DFT results

compound	space group	theory	cell volume V [Å³]	number of formula units Z
AuCdSb	#216	PBEsol	281.4	4
Ba3Pd3Au	C2/m	r2SCAN	825.4	4